Calculated properties

PBEsol gives Ta6Cu3Ag (Amm2) a unit cell volume (Z = 2) of 315.8 Å³. HSE06 predicts that CuPN2 (I-42d) has a unit cell volume of 153.6 Å³, a number of formula units Z of 4 and a volume per atom of 9.600 Å³. PBEsol predicts that TiMoCN (Cm) has a unit cell volume of 254.4 Å³ and a number of formula units Z of 6. PBE gives YCd4SbS4 (P4/mmm) a unit cell volume of 253.0 Å³ and a number of atoms in the cell of 10. r2SCAN predicts that ScGa2AlO6 (Cm) has a unit cell volume of 215.6 Å³ and a number of formula units Z of 2. BEEF-vdW gives NbS (niobium(II) sulfide) (P-6m2) a unit cell volume (2 atoms) of 31.46 Å³. r2SCAN predicts that Ca2AsI (P3m1) has a unit cell volume of 138.2 Å³, a number of formula units Z of 1 and a volume per atom of 34.54 Å³. HSE06 gives Al4Mo2O9 (P-3c1) a unit cell volume of 279.9 Å³ and a number of formula units Z of 2. PBE+U predicts that EuDyCuS3 (Pnma) has a unit cell volume of 524.6 Å³, a number of formula units Z of 4 and a volume per atom of 21.86 Å³. PBEsol predicts that GaAl5P6 (P31m) has a unit cell volume of 244.9 Å³ and a number of formula units Z of 1. PBEsol gives ScCu3In2O6 (C2/m) a unit cell volume of 319.6 Å³, a number of formula units Z of 2 and a volume per atom of 13.32 Å³. HSE06 gives Sr2ScSbO6 (C2/m) a unit cell volume of 259.4 Å³ and a number of atoms in the cell of 20. r2SCAN predicts that CsRbSr2Br6 (R32) has a unit cell volume (hexagonal axes) of 1222 Å³ and a number of formula units Z of 3. PET-OMat-S (machine-learned potential) predicts that SnTi3C2Se2 (P3m1) has a unit cell volume of 127.0 Å³, a number of atoms in the cell of 8 and a volume per atom of 15.87 Å³. r2SCAN predicts that SrBr2 (P21/m) has a unit cell volume of 208.6 Å³, a number of formula units Z of 2 and a volume per atom of 34.76 Å³. HSE06 predicts that CsZnScSeS2 (Cmc2_1) has a unit cell volume (24 atoms) of 633.1 Å³. r2SCAN predicts that ZnScNb2N5 (P-1) has a unit cell volume (36 atoms) of 425.9 Å³. PBEsol predicts that PbRuPAs (P3m1) has a unit cell volume of 91.83 Å³ and a number of atoms in the cell of 4. r2SCAN predicts that KW19N30 (P-62m) has a unit cell volume (50 atoms) of 585.5 Å³. PBEsol predicts that Ta4Ni4In3Ga (P-43m) has a unit cell volume (12 atoms) of 201.0 Å³. r²SCAN+rVV10 predicts that Mn2Re4O16(O2)·12H2O (P-1) has a unit cell volume of 643.8 Å³ and a number of formula units Z of 1. r²SCAN+U predicts that CrRuF6 (R-3) has a unit cell volume (hexagonal axes, 24 atoms) of 286.3 Å³ and a volume per atom of 11.93 Å³. PBEsol predicts that BaCd (Pm-3m) has a unit cell volume (2 atoms) of 71.49 Å³ and a volume per atom of 35.75 Å³. r2SCAN predicts that TiVRu2 (P4/mmm) has a unit cell volume (4 atoms) of 55.56 Å³. SOGGA11 predicts that ZrVPb (I4/mmm) has a unit cell volume (Z = 4) of 253.0 Å³. MACE-MPA-0 (machine-learned potential) predicts that YHfZr3AlN2 (P3m1) has a unit cell volume of 143.8 Å³ and a number of formula units Z of 1. r²SCAN+rVV10 gives TiZrSeTe3 (P3m1) a unit cell volume (6 atoms) of 170.1 Å³ and a volume per atom of 28.35 Å³. r²SCAN+U predicts that NaPuAs2O7 (P1) has a unit cell volume of 170.3 Å³ and a number of formula units Z of 1. MACE-MPA-0 (machine-learned potential) gives Pd3S (Cmcm) a unit cell volume of 255.8 Å³ and a number of atoms in the cell of 16. r2SCAN predicts that Ba2Bi2O2Se3 (C2/m) has a unit cell volume (18 atoms) of 485.1 Å³. HISS+SOC predicts that InAsS4 (I-4) has a unit cell volume (12 atoms) of 315.8 Å³. BEEF-vdW gives TaW4Mo (P-1) a unit cell volume of 98.56 Å³ and a number of atoms in the cell of 6.